According to PET-OMat-S+D3(BJ) (machine-learned potential), WMoS3Se in Cm has a unit-cell volume of 433.3 Å³, a number of formula units Z of 4 and a volume per atom of 18.05 Å³.
According to r²SCAN, MgBeTe2 in Pna21 has a unit-cell volume of 445.0 Å³ and a number of formula units Z of 4.
At the GGA-PBE level, Ti3Co5Ga2Al in P3m1 shows a unit-cell volume (11 atoms) of 143.9 Å³.
At the revPBE level, rutile NbO2 shows a unit-cell volume of 72.83 Å³, a number of formula units Z of 2 and a volume per atom of 12.14 Å³.
According to r²SCAN, YFe4As2 in P42/mnm (remark: doubtful) has a unit-cell volume (14 atoms) of 212.9 Å³.
At the r²SCAN level, Mn3Fe2Se6 in C222 shows a unit-cell volume (22 atoms) of 540.3 Å³.
According to GGA-PBEsol, Ti2V2Si4As3P in I4mm has a unit-cell volume (24 atoms) of 345.6 Å³.
At the r²SCAN level, WCu5 in R-3c shows a unit-cell volume (hexagonal axes, Z = 6) of 445.0 Å³.
At the EAM (force field) level, W3Re in R-3m shows a unit-cell volume (hexagonal axes) of 181.3 Å³, a number of formula units Z of 3 and a volume per atom of 15.11 Å³.
According to LDA, ordered Ga0.5Al0.5As in P3m1 has a unit-cell volume (4 atoms) of 90.36 Å³ and a volume per atom of 22.59 Å³.
At the r²SCAN level, B2 NiBe shows a unit-cell volume (Z = 1) of 17.47 Å³.
According to r²SCAN, Hf4Ni3Pd9 in P-6m2 has a unit-cell volume of 241.0 Å³ and a number of formula units Z of 1.